DFT results

formula & symmetry & case & functional & remark & result \\
\hline
KMnBiCl6 & P312 & spins ferromagnetic & LDA & doubtful: it relaxed to a cell whose proportions differ from the given one's by over 8% & magnetization M 0.56 μ_B/atom \\
Y₂InGaAl₃P₇ & No. 8 & - & PBEsol & doubtful & CBM effective mass 0.71 m₀ \\
Ti3Sn7O20 & Cmmm & - & HSE06 & - & calculated E$_{gap}$ 3.70 eV \\
Cs$_{3}$OsCl$_{7}$ & P4/mbm, tetragonal & - & r2SCAN+rVV10 & - & unsigned on-site spin magnetic moment (Os, w/ SOC) 1.10 μ_B \\